{"formula": "Ti4MoCo5", "sg": "P4/mmm, #123", "xc": "DFT-r2SCAN", "energy above the ground-state hull [meV atom⁻¹]": 32, "E_coh [eV atom⁻¹]": 5.09, "D(E_F) [per eV per atom]": 0.56, "γ_band [mJ/(mol K²)]": 13.2, "density [g/cm^3]": 7.23}